Computed values

formula	space group	case	functional	remark	result
Mn(C4H4N2)2(SeCN)2	C2/m	-	r2SCAN+rVV10	-	vibrational free energy F$_{vib}$ at T = 50 K 178 meV atom⁻¹; vibrational free energy F$_{vib}$ at T = 100 K 176 meV atom⁻¹; vibrational free energy F$_{vib}$ at T = 200 K 167 meV atom⁻¹; vibrational free energy F$_{vib}$ at T = 298 K 154 meV atom⁻¹; vibrational free energy F$_{vib}$ at T = 600 K 91 meV atom⁻¹; vibrational free energy F$_{vib}$ at T = 1000 K -33 meV atom⁻¹
InGa3Se4	P63mc	Ga vacancy, site 2a at 0 0 0.08, in the growth that favours it most	r2SCAN+rVV10 with HSE06 band edges	-	formation energy (E$_F$ = E$_g$/2) 0.96 eV
InLaAu2Zn2	C2/m	-	SevenNet-l3i5 (machine-learned potential)	without LO-TO splitting	highest Γ-point phonon frequency 147 cm^-1
monoclinic Li2UBr6	C2/m	-	r2SCAN+U	-	Li-site V$_{zz}$ -0.047 ×10²¹ V/m²; EFG asymmetry parameter η at the Li site 0.32; modulus of the lithium nuclear quadrupole coupling e²Qq/h 0.046 MHz; highest nuclear quadrupole resonance frequency of lithium 0.023 MHz
Tl2PaPuS4	P2/m	-	HSE06	-	calculated VBM–CBM gap 0.37 eV
rock-salt yttrium nitride	-	holes in the valence band	r2SCAN with spin–orbit coupling	The undoped crystal's own electrons and holes change the coefficient by 10 μV/K or more up to 10¹⁸ per cm³ at 600 K and up to 10¹⁹ at 900 K, and the second set's often at heavier doping and lower temperature too. Those values, of which some even have their sign reversed, hang on the gap, and on giving electrons and holes the same relaxation time. r2SCAN usually makes a gap too narrow. HSE06 gives these bands a gap of 1.07 eV	thermopower S with 1e+18 carriers/cm³ at 600 K 454 μV/K; thermopower S with 1e+19 carriers/cm³ at 600 K 423 μV/K; thermopower S with 1e+20 carriers/cm³ at 600 K 236 μV/K; thermopower S with 1e+21 carriers/cm³ at 600 K 97 μV/K
Cd$_2$OSe	I$\bar{4}$2d	-	r2SCAN	-	average on-site force constant of Cd 108 N/m; average on-site force constant of O 143 N/m; average on-site force constant of Se 114 N/m
Na$_2$IrBr$_6$	P$\bar{3}$1m	-	HSE06	-	calculated VBM–CBM gap 0.55 eV
Ti4Ir3	P-1	neutral Ir vacancy (site 3 of 3), 28-atom cell	r2SCAN	-	average DOS within approximately ±0.4 eV of the Fermi level 0.761 states/eV per atom
Co$_3$NiAl$_6$	Amm2	-	PET-OMat-S (machine-learned potential)	-	K$_0$ 143 GPa
NiVO$_4$	C2/m	at 300 K	r2SCAN+U	-	v$_{median}$ of heat carriers along the axis of smallest κ 2.1 km s⁻¹; median relaxation time τ of the heat carriers in the most thermally resistive direction 13 ps
BaAu$_2$	P6/mmm	-	r2SCAN with spin–orbit coupling	The undoped crystal's own electrons and holes change the coefficient by 10 μV/K or more up to 10²¹ per cm³ at 300 K, up to 10²¹ at 600 K and up to 10²¹ at 900 K, and the second set's often at heavier doping and lower temperature too. Those values, of which some even have their sign reversed, hang on the overlap, and on giving electrons and holes the same relaxation time. r2SCAN can close a real gap. HSE06 gives these bands no gap	thermoelectric power of the undoped crystal at 300 K with density-of-states scattering 9 μV/K; thermoelectric power of the undoped crystal at 600 K with density-of-states scattering 16 μV/K; thermoelectric power of the undoped crystal at 900 K with density-of-states scattering 19 μV/K
Zr$_6$Fe$_2$Pt	Immm	-	r2SCAN	-	total spin moment (SOC included) 0.31 μB per formula unit
C$_4$H$_2$Cl$_2$N$_4$O$_2$	C2/c	N vacancy (VN), site 8f at 0.15 0.16 0.02, in equilibrium with the phases into which the crystal would decompose	r2SCAN+rVV10 with HSE06 band edges	-	formation energy (E$_F$ = E$_g$/2) 1.22 eV
HfSSe	-	sheet, two layers, turned 180°, Se over Hf	PET-OMat-S+D3(BJ) (machine-learned potential)	-	bilayer binding energy 0.364 J/m²
Rb$_2$LiVO$_4$	Cmc2$_1$	-	r2SCAN	-	Li-site V$_{zz}$ 0.156 ×10²¹ V/m²; EFG asymmetry parameter η at the Li site 0.41; modulus of the lithium nuclear quadrupole coupling e²Qq/h 0.151 MHz; highest nuclear quadrupole resonance frequency of lithium 0.077 MHz; V-site V$_{zz}$ 2.55 ×10²¹ V/m²; EFG asymmetry parameter η at the V site 0.32
BaSrCu$_2$O$_4$	Amm2	-	r2SCAN and HSE06	signs depend on the cell's orientation	piezoelectric matrix element e$_{15}$ (stress-charge form) 0.16 C/m2; piezoelectric matrix element e$_{24}$ (stress-charge form) -0.47 C/m2; piezoelectric matrix element e$_{31}$ (stress-charge form) -0.17 C/m2; piezoelectric matrix element e$_{32}$ (stress-charge form) 0.10 C/m2; piezoelectric matrix element e$_{33}$ (stress-charge form) -0.22 C/m2
RbGe$_3$As$_3$	Pnma	atoms: as cut	G0W0 from r2SCAN	-	calculated fundamental band gap from G₀W₀ 1.36 eV
TiAsTe	Immm	-	r2SCAN	-	stiffness matrix element C$_{11}$ 163 GPa; stiffness matrix element C$_{12}$ 26.1 GPa; stiffness matrix element C$_{13}$ 65.9 GPa; stiffness matrix element C$_{22}$ 191 GPa; stiffness matrix element C$_{23}$ 36.5 GPa; stiffness matrix element C$_{33}$ 171 GPa
Ba$_2$Au$_3$Ge	Pmm2	-	PBEsol	-	V/N 27.0 Å3/atom
tetragonal RbK2OBr	P4/mmm	-	r2SCAN+rVV10 shifted to the HSE06 gap	-	calculated absorption onset relative to the band gap 0.16 eV; threshold energy for direct absorption of 10 per micrometer 5.26 eV; α$_{direct}$ at λ = 589 nm 1.7 per μm; maximum theoretical PV efficiency for a 0.5-micrometer-thick absorber (direct absorption only) 20.2 %
Fe(TeO3)F	P21/c	at 600 K	r2SCAN+U	-	κ$_L$ ∥ a (within one 100 nm grain) 2.2 W/(m·K); grain-interior phonon thermal conductivity parallel to b at 100 nm grain size 1.8 W/(m·K); lattice thermal conductivity κ$_L$ of an individual 100 nm crystallite along the c axis 2.2 W/(m·K)
Mg$_2$Ag$_5$In$_2$	Amm2	-	r2SCAN	-	hyperbolic bandwidth 0.00 eV; average interband ε₂ between 800 and 2500 nm 27
CuAu$_6$In	Amm2	-	r2SCAN	-	per-atom electron population of the occupied In(5p) states 2.5; occupied In 5p band center relative to the Fermi level -4.32 eV
orthorhombic K2Ag(HF2)I2	C222_1	Rb replacing K	the study of a defect (r2SCAN+rVV10, against HSE06's band edges)	-	defect formation energy for a midgap Fermi level, minimized over the allowed atomic chemical potentials 0.09 eV
Ta2VRu	P4/mmm	99Ru Mössbauer spectrum	r2SCAN	-	Ru Mössbauer shift δ (w.r.t. Ru metal) 0.01 mm/s; Ru Mössbauer quadrupole coupling constant e²qQ -0.37 mm/s; Ru-site V$_{zz}$ -4.78 ×10²¹ V/m²; EFG asymmetry parameter η at the Ru site 0.00
Y$_4$Rh$_3$	R$\bar{3}$m	-	r2SCAN	-	ρλ along the worst axis 18.7 ×10⁻¹⁶ Ω m²
RbCdInP$_2$	C2/m	-	r2SCAN+rVV10 shifted to the HSE06 gap	-	calculated absorption onset relative to the band gap 0.16 eV; threshold energy for direct absorption of 10 per micrometer 2.60 eV; α$_{direct}$ at λ = 589 nm 6.8 per μm; maximum theoretical PV efficiency for a 0.5-micrometer-thick absorber (direct absorption only) 28.7 %
CdI2-type silicon disulfide	P$\bar{3}$m1	+2.25% uniaxial strain along [11-20]	PET-OMAD-S+D3(BJ) (machine-learned potential)	-	lowest zone-center optical phonon frequency (negative if imaginary) 251.4 cm^-1
YAsTe	Pnma	-	PET-MAD-S 1.6 (machine-learned potential)	-	heat of formation -1.35 eV per atom
Mn5PdPt4	Pmmm	-	r2SCAN	-	modulus of the Mn atomic spin moment with SO coupling 4.04 μB
C5H5N3O	P21/c	-	HSE06	-	calculated minimum direct band gap 4.24 eV; calculated E$_g$ (with SOC) 4.22 eV